Computed values

r²SCAN+SOC gives negative charge carriers (e⁻) in Pb4TiO6 (space group Cc) a Seebeck coefficient at 900 K (doping 1e+18 per cm³) of -682 μV/K, a Seebeck coefficient at 900 K (doping 1e+19 per cm³) of -484 μV/K, a Seebeck coefficient at 900 K (doping 1e+20 per cm³) of -287 μV/K and a Seebeck coefficient at 900 K (doping 1e+21 per cm³) of -96 μV/K.